Computed values

r2SCAN run on orthorhombic La2HfO5 (space group Pnma) finished: B0 = 123 GPa
r2SCAN run on Hf4C3F2 (space group P-3m1) finished: calculated density = 10.96 g/cc, atomisation energy per atom = 7.38 eV atom⁻¹, electronic density of states at the Fermi level N(EF) = 0.148 per eV per atom
r²SCAN+rVV10 run on rhombohedral Ba3CeScS6 (space group R-3c) finished: E_hull = 0.0 meV per atom, atomisation energy per atom = 5.53 eV atom⁻¹, calculated density = 4.41 g/cc
r2SCAN run on orthorhombic Li4Pr3Ge4 (space group Immm) finished: R(450 nm) = 44 %, R(550 nm) = 43 %, R(633 nm) = 45 %, R(650 nm) = 46 %
r2SCAN run on tetragonal CaScAuZn (space group P4mm) finished: EFG tensor eigenvalue Vzz for Ca = -1.61 ×10²¹ V/m², ηQ(Ca) = 0.00, magnitude of the Ca quadrupole coupling constant = 1.59 MHz, Ca NQR frequency ν_NQR (highest line) = 0.341 MHz, EFG tensor eigenvalue Vzz for Sc = 1.50 ×10²¹ V/m², ηQ(Sc) = 0.00
LDA run on cubic MgAl7 (space group Fm-3m) finished: ΔHf = 0.0 eV atom⁻¹
r2SCAN run on TlBF4 (space group Pnma), (100) surface, ending in F (out of BF3) over BF2 (out of BF3), TlF, TlF, BF3, BF3 and TlF finished: perpendicular relaxation of the outermost fluorine atoms away from the slab's central plane = -0.63 angstrom
r2SCAN run on trigonal MgAlIO6 (space group P-31c) finished: ΔHf = -1.8 eV atom⁻¹
r2SCAN run on Mg2Cu3Ge (space group R-3m) finished: ratio of absorption cross-section to particle volume for a small sphere suspended in water at wavelengths of 400 to 700 nm = 15 μm²/μm³, ratio of absorption cross-section to particle volume for a small sphere suspended in water at wavelengths of 700 to 1350 nm = 3.0 μm²/μm³
r2SCAN run on Rb2KHfOF5 (space group I4mm) finished: E_hull = 38 meV per atom, atomisation energy per atom = 4.96 eV atom⁻¹, calculated density = 4.37 g/cc, ΔHf (incl. SOC) = -3.360 eV atom⁻¹
PBEsol run on tetragonal LaTaN2Te (space group P4mm) finished: ΔHf = -1.3 eV atom⁻¹
r²SCAN+rVV10 run on I41/amd Sn(100) on P63mc ZnO(0001)A finished: minimum atom–atom distance between film and substrate = 2.17 angstrom, dipole-induced potential shift at the interface = 0.53 eV
r2SCAN run on hexagonal CaBi (space group P63/mmc), -1.6% biaxial strain in the (0001) plane finished: average volume per atom = 34 Å3/atom
r²SCAN+rVV10 run on CuMg2V2O8 (space group P21/c) finished: ΔHf = -2.5 eV atom⁻¹
r2SCAN run on Pt8Zn2Ga (space group C2/m) finished: magnitude of the Ga quadrupole coupling constant = 19.8 MHz, Ga NQR frequency ν_NQR (highest line) = 10.4 MHz
r2SCAN run on orthorhombic Nb2O2(SO4)3 (space group Pna21) finished: electron DOS effective mass = 15 m0, effective density of states in the conduction band at 300 K = 1.4e+21 cm^-3, spacing of the two lowest CBs = 0.00 eV, mh = 32 m0, valence band DOS mass = 17 m0, 300 K effective density of valence-band states NV = 1.8e+21 cm^-3